Calculated properties

Q: What does PET-OMAD-S (machine-learned potential) give for tetragonal ScAlV2O8 in I-4m2 (remark: doubtful: the cell and its end members may not have kept one structure)?
A: The energy of mixing from ScVO4 and AlVO4 in the I41/amd structure is 42.66 meV/atom.